DFT results

Compound  Space group  Method  Result
L12 HfAl$_3$  Pm$\bar{3}$m  GGA-PBE  unit-cell volume 68.40 Å³; number of atoms in the cell 4; volume per atom 17.10 Å³
Rb$_2$WO$_4$  Cmcm  GGA-PBE  unit cell volume (28 atoms) 645.1 Å³; volume per atom 23.04 Å³
AgAlGeS$_4$  I$\bar{4}$  PET-OMAD-S+D3(BJ) (machine-learned potential)  unit cell volume (Z = 2) 290.4 Å³
Cu$_2$TeCl$_6$  R$\bar{3}$  rVV10  unit cell volume (hexagonal axes, 27 atoms) 655.1 Å³
Ga$_8$S$_8$Te$_3$Se  Pmm2  r²SCAN  unit cell volume 514.4 Å³; number of atoms in the cell 20
Li3MgO  R-3m  r²SCAN  unit cell volume (hexagonal axes, 15 atoms) 207.3 Å³
Ag3Pt  Pm-3m  r²SCAN  volume of the conventional unit cell (4 atoms) 66.88 Å³; volume per atom 16.72 Å³
KNaV2O6  C2  r²SCAN+U  unit cell volume (40 atoms) 617.2 Å³; volume per atom 15.43 Å³
InGaBAlP$_4$  Pm  MACE-MPA-0 (machine-learned potential)  volume of the conventional unit cell (Z = 1) 158.3 Å³
MnCu$_6$Au$_2$  C2/m  r²SCAN  cell volume 238.9 Å³; number of formula units Z 2
NaTlS$_3$  Cm  r²SCAN+rVV10  cell volume V (Z = 2) 251.9 Å³
Mg$_{15}$Sn$_{16}$GeP$_{32}$  I$\bar{4}$  r²SCANh  cell volume V 3195 Å³; number of atoms in the cell 128
AlSn  Pm-3m  PBE+D3(BJ)  cell volume V 43.32 Å³; number of atoms in the cell 2
KSbSe$_2$  P$\bar{1}$  B3LYP  volume of the conventional unit cell (16 atoms) 576.6 Å³
AuCl$_3$  P2$_1$/c  r²SCAN+D3(BJ)  volume of the conventional unit cell 414.8 Å³; number of formula units Z 4
RuIrO$_4$  P2$_1$/c  r²SCAN  cell volume 115.7 Å³; number of formula units Z 2